DFT results

1. TaVB4 [P6/mmm], lattice parameters set to ScVB4 values: PBEsol+DMFT linear specific heat coefficient γ 8.772 mJ/(mol K²)
2. CoSe [R-3m], sheet, 2 layers: PBEsol+DMFT linear specific heat coefficient γ 6.154 mJ/(mol K²)
3. Nb3Hf3GeSi2 [P-62m], on the lattice of Zr3Hf3GeSi2: PBEsol+DMFT linear specific heat coefficient γ 12.006 mJ/(mol K²)
4. ThCr2Si2-type ErFe2Ge2 [I4/mmm], (100) surface, 5.9 Å film: PBEsol+DMFT linear specific heat coefficient γ 57.90 mJ/(mol K²)